Computed values

At the r²SCAN level, NiRhY₂ [Amm2] shows a volume-specific absorption cross-section σ_abs/V of a small sphere in H₂O (400–700 nm) of 15 μm²/μm³ and a volume-specific absorption cross-section σ_abs/V of a small sphere in H₂O (700–1350 nm) of 4.3 μm²/μm³.